Simulation summary

* LuSbO3 (R3m): HSE calculated least direct gap 4.82 eV
* PbThF6 (lead thorium fluoride) (Pmma): r²SCAN+rVV10 formation energy -3.78 eV/atom
* Rb2PdF6 (rubidium palladium fluoride) (Fm-3m): GGA-PBEsol calculated smallest direct gap 2.238 eV
* I2O5 (Pbcn): r²SCAN+D4 lowest optical vibration at Γ 33 cm⁻¹, highest vibration at Γ, with the longitudinal shift 883 cm⁻¹, least principal static permittivity 7.96